Simulation summary

Sr<sub>4</sub>Cu<sub>6</sub>AlGa (space group Fmm2)
functional: r2SCAN meta-GGA
cell volume: 1112 Å³
number of formula units Z: 4

Sn<sub>3</sub>Sb<sub>4</sub> (space group P6<sub>3</sub>/m)
functional: GGA-PBE
cell volume: 560.1 Å³
number of formula units Z: 2

Mg<sub>3</sub>HgZnSe<sub>5</sub> (space group R3m)
functional: GGA-PBEsol
cell volume (hexagonal axes): 778.4 Å³
number of formula units Z: 3
volume per atom: 25.95 Å³

CsPdO6I (space group P312)
functional: HSE06 hybrid DFT
cell volume: 157.2 Å³
number of formula units Z: 1

Pr8Mn7GeO24 (space group P-1)
functional: r²SCAN+U
cell volume: 484.4 Å³
number of atoms in the cell: 40
volume per atom: 12.11 Å³

NaBaZrBiO<sub>6</sub> (space group F-43m)
functional: GGA-PBE
cell volume: 595.3 Å³
number of atoms in the cell: 40

Be<sub>3</sub>PON<sub>3</sub> (space group Cmc2<sub>1</sub>)
functional: r²SCAN+rVV10
cell volume (Z = 4): 241.9 Å³

PtAg<sub>2</sub> (space group P2/m)
functional: GGA-PBEsol
cell volume: 191.6 Å³
number of atoms in the cell: 12

Fe<sub>2</sub>CoNi (space group I-4m2)
functional: MEAM (force field)
cell volume: 91.83 Å³
number of formula units Z: 2

YSc<sub>4</sub>N<sub>5</sub> (space group Immm)
functional: PET-OMAD-S+D3(BJ) (machine-learned potential)
cell volume: 230.0 Å³
number of formula units Z: 2
volume per atom: 11.50 Å³

HfPdTe<sub>4</sub> (space group P-3m1)
functional: PET-OMat-S (machine-learned potential)
cell volume (Z = 1): 173.9 Å³

CoNi<sub>3</sub>Si<sub>2</sub> (space group P2<sub>1</sub>/m)
functional: MACE-MPA-0 (machine-learned potential)
cell volume (12 atoms): 129.7 Å³